First-principles data

Calculations on RbBiSTe [R3m] (fixed CsBiSTe cell) with HSE06 yield a calculated band gap of 1.99 eV.